Computed values

According to GGA-PBEsol, Pt₂HfY [P4/mmm, no. 123] has a cell volume V of 77.53 Å³ and a number of formula units Z of 1.

At the GGA-PBE level, Co₃Dy₇B₈ [P6/mmm, no. 191] shows a cell volume V (Z = 1) of 263.3 Å³.